First-principles data

Ag8Te (space group I4/mmm) by r²SCAN -> L* value 83, redness (a*) 5, b* coordinate in CIELAB colour space 6, C* value in CIELAB color space 7
C2H8NNaO6P2 (space group P-1), holes by HSE06 with spin–orbit coupling -> thermoelectric power at 300 K and a carrier density of 1e+18 cm⁻³ 662 μV/K, thermoelectric power at 300 K and a carrier density of 1e+19 cm⁻³ 463 μV/K, thermoelectric power at 300 K and a carrier density of 1e+20 cm⁻³ 267 μV/K, thermoelectric power at 300 K and a carrier density of 1e+21 cm⁻³ 84 μV/K
KRhHCl₆ (space group P1) by r²SCAN+rVV10 -> splitting between the top valence band and the next same-spin band 0.01 eV
O$_{7}$SeTe$_{2}$ (space group Pmn2$_{1}$, orthorhombic), aluminum substituting for tellurium, atomic chemical potentials pinned by the products of host decomposition by r²SCAN+rVV10 with HSE06 band edges (remark: further charges may be stable) -> charge-state -1 formation energy (E$_{F}$ at the VB maximum) 3.13 eV, charge-state -3 formation energy (E$_{F}$ at the VB maximum) 7.33 eV
GaNi$_{3}$(110) surface (space group Pm-3m, cubic), terminated by half a plane of NiGa over 2 Ni by r²SCAN -> scalar surface stress ½ Tr f (positive if tensile) 1.7 N/m
Mg3(BO3)(OH)2F (space group Pm) by HSE06 -> theoretical E$_{g}$ (direct) 5.87 eV, theoretical band gap in the presence of spin-orbit coupling 5.81 eV
Sr2LaSnO (space group P4/mmm) by r²SCAN+rVV10 -> NN La–O separation 2.53 Å, NN Sr–O separation 2.54 Å, NN Sr–Sn separation 3.59 Å
CuHfS$_{4}$Y (space group Imma, orthorhombic), electrons in the conduction band by r²SCAN with spin–orbit coupling (remark: The undoped crystal's own electrons and holes change the coefficient by 10 μV/K or more up to 10¹⁹ per cm³ at 600 K and up to 10¹⁹ at 900 K, and the second set's often at heavier doping and lower temperature too. Those values hang on the gap, and on giving electrons and holes the same relaxation time. r2SCAN usually makes a gap too narrow. HSE06 gives these bands a gap of 0.99 eV) -> thermoelectric power at 300 K and a carrier density of 1e+18 cm⁻³ -310 μV/K, thermoelectric power at 300 K and a carrier density of 1e+19 cm⁻³ -139 μV/K, thermoelectric power at 300 K and a carrier density of 1e+20 cm⁻³ -46 μV/K